- tetragonal Ga3Mn2 (P4/m): r2SCAN crystallographic density D_x 7.35 g cm⁻³, energy above the convex hull of competing phases 28 meV atom⁻¹, cohesive energy E_c 3.17 eV per atom, DOS(E_F) 0.30 per eV per atom
- trigonal Sb2SeI (P-3m1): r2SCAN+rVV10 crystallographic density D_x 5.69 g cm⁻³, energy above the convex hull of competing phases 45 meV atom⁻¹, cohesive energy E_c 2.64 eV per atom, DOS(E_F) 0.01 per eV per atom
- tetragonal Mo2Nb (I4/mmm): PBEsol crystallographic density D_x 9.85 g cm⁻³, DOS(E_F) 0.51 per eV per atom
- cubic PaRbCl6 (F-43m): r2SCAN crystallographic density D_x 3.08 g cm⁻³, energy above the convex hull of competing phases 8 meV atom⁻¹, cohesive energy E_c 4.08 eV per atom
- Li2NiP2 (P21/c): r2SCAN+rVV10 crystallographic density D_x 3.33 g cm⁻³, energy above the convex hull of competing phases -22 meV atom⁻¹, cohesive energy E_c 3.74 eV per atom, DOS(E_F) 0.06 per eV per atom
- monoclinic RhCs3ClF5 (Cm): r2SCAN+rVV10 crystallographic density D_x 4.57 g cm⁻³, cohesive energy E_c 3.89 eV per atom
- hexagonal Ti3SrBa2O9 (P6_3/mmc): r2SCAN crystallographic density D_x 5.56 g cm⁻³, cohesive energy E_c 6.43 eV per atom
- monoclinic Co2LiF7 (C2/c): r2SCAN+U crystallographic density D_x 3.95 g cm⁻³, energy above the convex hull of competing phases 13 meV atom⁻¹